Calculated properties

DFT-HSE06 predicts that NaLaS2 (sodium lanthanum sulfide) (space group R-3m) has a unit cell volume (hexagonal axes) of 306.9 Å³, a number of formula units Z of 3 and a volume per atom of 25.58 Å³.
MACE-MPA-0 (machine-learned potential) gives Rb4CoAuC4 (rubidium cobalt gold carbide) (space group P-3m1) a cell volume V of 261.1 Å³ and a number of formula units Z of 1.
DFT-PBE gives Ru4GeSi3 (space group R3) a unit cell volume (hexagonal axes) of 327.6 Å³ and a number of formula units Z of 3.
DFT-r2SCAN gives Sc3Ru2Co (space group Cmmm) a cell volume V (12 atoms) of 190.3 Å³.
DFT-r2SCAN predicts that the Sc-Zn-Ga compound Sc8ZnGa2 (space group C2/m) has a volume of the unit cell (22 atoms) of 475.6 Å³.
mBEEF predicts that Y2ZrN3 (space group P-3m1) has a conventional cell volume of 81.42 Å³, a number of atoms in the cell of 6 and a volume per atom of 13.57 Å³.
DFT-r2SCAN predicts that Mg2In2Te5 (magnesium indium telluride) (space group P-3m1) has a volume of the conventional unit cell (Z = 1) of 299.2 Å³.
r2SCAN+D3(BJ) gives Bi2Sb2S3Se3 (space group Pmc2_1) a volume of the conventional unit cell of 527.8 Å³ and a number of atoms in the cell of 20.
DFT-r2SCAN predicts that Ru2FeAl (space group P4/mmm) has a unit cell volume of 52.08 Å³, a number of formula units Z of 1 and a volume per atom of 13.02 Å³.
DFT-r2SCAN predicts that rhombohedral FeBiO3 has a unit cell volume (hexagonal axes, Z = 6) of 372.4 Å³.
DFT-PBEsol predicts that half-Heusler NiTiSi has a unit-cell volume of 167.9 Å³, a number of atoms in the cell of 12 and a volume per atom of 13.99 Å³.
DFT (LDA) gives InAlPAs (space group Pmm2) a unit cell volume of 93.44 Å³, a number of formula units Z of 1 and a volume per atom of 23.36 Å³.
DFT (LDA) predicts that the Nb-Ni-Al compound NbNi4Al (space group F-43m) has a cell volume V of 283.5 Å³ and a number of formula units Z of 4.
DFT-r2SCAN gives As4Se3O4 (space group Amm2) a unit-cell volume of 368.5 Å³ and a number of formula units Z of 2.
r2SCAN+U predicts that Fe2P2O7 (space group P-1) has a conventional cell volume (Z = 1) of 123.3 Å³ and a volume per atom of 11.21 Å³.
r2SCAN+rVV10 predicts that Pd2SeSCl2 (space group Cm) has a unit cell volume of 266.4 Å³, a number of formula units Z of 2 and a volume per atom of 22.20 Å³.
LDA+SOC gives CaF2-type CoSi2 a unit cell volume of 146.6 Å³ and a number of atoms in the cell of 12.
r2SCAN+rVV10 gives K2AgVSe4 (potassium silver vanadium selenide) (space group Fddd) a cell volume (64 atoms) of 1833 Å³ and a volume per atom of 28.64 Å³.
DFT-HSE06 gives the Ba-Au compound BaAu2 (space group P6/mmm) a cell volume (3 atoms) of 86.40 Å³.
DFT-r2SCAN predicts that Co4Si7 (space group R-3m) has a unit cell volume (hexagonal axes) of 399.0 Å³ and a number of atoms in the cell of 33.
PET-OMAD-S (machine-learned potential) predicts that the Cu-Co-Al compound CuCo2Al3 (space group I4/mmm) has a unit-cell volume (24 atoms) of 281.7 Å³ and a volume per atom of 11.74 Å³.
DFT-r2SCAN gives La5YGe2N2 (space group P4mm) a volume of the unit cell of 240.4 Å³, a number of formula units Z of 1 and a volume per atom of 24.04 Å³.
rev-vdW-DF2 gives SnZr2SSe5 (space group Cm) a unit cell volume (18 atoms) of 455.1 Å³.
DFT (LDA) gives Ag2BaGeS4 (space group I222) a unit cell volume of 354.5 Å³ and a number of atoms in the cell of 16.